Compound & Symmetry & Case & Functional & Theoretical bandgap [eV] \\
\hline
Rb3MnCl7 & P4/mbm, tetragonal & - & HSE & 1.85 \\
CaRhSn2 & P21/m & - & HSE & 0.00 \\
Sc3HfZr2Ni6 & C2/m, monoclinic & -1% (001) biaxial strain & r2SCAN+rVV10 & 0.00 \\
Zr2Ir6B & Fm-3m, cubic & - & r²SCAN & 0.00 \\